Calculated properties

Formula, Space group, Method, Result
C4 Hf3 W1, C2/m, r2SCAN, unit cell volume 188.9 Å³; number of formula units Z 2; volume per atom 11.81 Å³
Mg4Au3Al, R-3m, r2SCAN, "volume of the conventional unit cell (hexagonal axes, Z = 3) 424.8 Å³; volume per atom 17.70 Å³"
RuCoCu4Au3, Imm2, r2SCAN, unit-cell volume 252.3 Å³; number of atoms in the cell 18
barium zirconium sulfide, C2/m, r²SCAN+rVV10, unit-cell volume 511.6 Å³; number of atoms in the cell 20
MgMnCu4, F-43m, r2SCAN, cell volume V 324.0 Å³; number of atoms in the cell 24
Al2 Co1 Cu1 Ni1, P3m1, LDA, unit cell volume 62.69 Å³; number of formula units Z 1
Cs2 Mg1 S2 Se2 Sn1, P2_12_12, PBEsol, conventional cell volume (Z = 2) 484.8 Å³; volume per atom 30.30 Å³
Ba2 O6 Ti1 Zr1, Fm-3m, MACE-MPA-0 (machine-learned potential), cell volume V (40 atoms) 568.7 Å³
Co5 Cu1, P-6m2, SevenNet-0 (machine-learned potential), unit-cell volume (6 atoms) 65.97 Å³
Mo3Rh4Ni, Cmm2, PBEsol, unit cell volume (Z = 2) 221.8 Å³
1T-platinum ditelluride, -, SevenNet-l3i5 (machine-learned potential), cell volume 78.40 Å³; number of atoms in the cell 3; volume per atom 26.13 Å³
SrCoAl4, Pmma, PBEsol, unit cell volume (Z = 2) 220.1 Å³
As1 B4 P2 Sb1, R3m, r2SCAN, "unit cell volume (hexagonal axes, Z = 3) 329.6 Å³"
RhAl5, P4/mmm, r2SCAN, unit-cell volume (Z = 1) 91.06 Å³
Au1 Er1 Ga2 Ni1, P4/nmm, PBE, cell volume V 178.4 Å³; number of formula units Z 2
Rh2CoGa, P4/mmm, r2SCAN, cell volume V 52.64 Å³; number of atoms in the cell 4
Sc2Al4O9, P-3c1, r2SCAN, unit cell volume 287.1 Å³; number of atoms in the cell 30
In2 N1 Ti2, R-3m, HSE06, unit cell volume (hexagonal axes) 244.7 Å³; number of atoms in the cell 15; volume per atom 16.32 Å³
Mn1 O7 Sn2 Sr2, P-42_1m, PBE+U, unit-cell volume (Z = 2) 424.6 Å³
Rb2(H3PO4)(SeO4), Pc, r2SCAN, unit cell volume 438.3 Å³; number of atoms in the cell 30; volume per atom 14.61 Å³
In2 Ni3 Pd1 Zr2, P-4m2, PBEsol, unit cell volume (8 atoms) 126.0 Å³; volume per atom 15.75 Å³
Cd5 O1 Te4, I-4m2, OFR2, volume of the unit cell 588.7 Å³; number of formula units Z 2
Cu2TlAlOSe3, P1, SevenNet-0 (machine-learned potential), cell volume 167.1 Å³; number of formula units Z 1
La8Sb5S3, R-3m, PBEsol, cell volume V (hexagonal axes) 1447 Å³; number of atoms in the cell 48
Cd1 Cu1 Sc1 Te4 Tl2, R3m, r2SCAN, conventional cell volume (hexagonal axes) 844.6 Å³; number of formula units Z 3; volume per atom 31.28 Å³
Ir1 Ni1 O6 Pt1 Rh1, R3, r²SCAN+U, "unit-cell volume (hexagonal axes, Z = 3) 319.5 Å³"
Al5 As3 P1 Sb1, R3m, PBEsol, "unit cell volume (hexagonal axes, 30 atoms) 705.6 Å³"
LaYTe3, Cmcm, r2SCAN, cell volume V 684.2 Å³; number of formula units Z 4; volume per atom 34.21 Å³
scandium monoselenide, P6_3/mmc, r²SCAN+rVV10, unit cell volume (4 atoms) 82.13 Å³
Mg6 O8 Ti1, Fm-3m, r2SCAN, unit cell volume 595.4 Å³; number of atoms in the cell 60
ZrWC, P3m1, CHGNet 0.3.0 (machine-learned potential), conventional cell volume 43.33 Å³; number of atoms in the cell 3; volume per atom 14.44 Å³
MgWO4, C2/m, r²SCANh, volume of the conventional unit cell 601.4 Å³; number of formula units Z 8